Calculated properties

triclinic intermetallic Zn2Ga5Al4 (space group P-1, #2) by r²SCAN → width of the hyperbolic region 0.00 eV, interband ε2 averaged over 800–2500 nm 92
ScI2 (space group P63mc) by r2SCAN+rVV10 → width of the hyperbolic region 1.12 eV, interband ε2 averaged over 800–2500 nm 0.74
tetragonal intermetallic Mg8Au (space group I4/mmm, #139) by r²SCAN → width of the hyperbolic region 0.00 eV, interband ε2 averaged over 800–2500 nm 60
Mg3Ni2RhIn3 (space group P-62m) by r²SCAN → width of the hyperbolic region 0.00 eV, interband ε2 averaged over 800–2500 nm 38
orthorhombic intermetallic Sr3ZnGa2 (space group Cmmm, #65) by r²SCAN → width of the hyperbolic region 0.00 eV, interband ε2 averaged over 800–2500 nm 23
Hf2ZrN2 (space group R-3m) by r²SCAN → width of the hyperbolic region 0.00 eV, interband ε2 averaged over 800–2500 nm 34
rhombohedral intermetallic BaSrNiCu (space group R3m, #160) by r2SCAN+rVV10 → width of the hyperbolic region 0.00 eV, interband ε2 averaged over 800–2500 nm 25
Sr2PtZn (space group P21/m) by r²SCAN → width of the hyperbolic region 0.00 eV, interband ε2 averaged over 800–2500 nm 23
rhombohedral rhodium silver boride (Rh2AgB) (space group R3m, #160) by r²SCAN → width of the hyperbolic region 0.00 eV, interband ε2 averaged over 800–2500 nm 30
tetragonal intermetallic SrPd2Sn2 (space group I4/mmm, #139) by r²SCAN → width of the hyperbolic region 0.00 eV, interband ε2 averaged over 800–2500 nm 17
hexagonal intermetallic DyPt4In4 (space group P63/mmc, #194) by r²SCAN → width of the hyperbolic region 0.00 eV, interband ε2 averaged over 800–2500 nm 28
hexagonal intermetallic SrPt3Al2 (space group P6/mmm, #191) by r²SCAN → width of the hyperbolic region 0.00 eV, interband ε2 averaged over 800–2500 nm 38
tetragonal intermetallic ZrNbSn (space group I4/mmm, #139) by r²SCAN → width of the hyperbolic region 0.00 eV, interband ε2 averaged over 800–2500 nm 34
orthorhombic intermetallic Sr3Pd2Au (space group Cmmm, #65) by r²SCAN → width of the hyperbolic region 0.00 eV, interband ε2 averaged over 800–2500 nm 17
Y3Ir2Ga (space group P4/mmm) by r²SCAN → width of the hyperbolic region 0.00 eV, interband ε2 averaged over 800–2500 nm 37
hexagonal zirconium titanium arsenide (Zr6TiAs2) (space group P-62m, #189) by r²SCAN → width of the hyperbolic region 0.00 eV, interband ε2 averaged over 800–2500 nm 52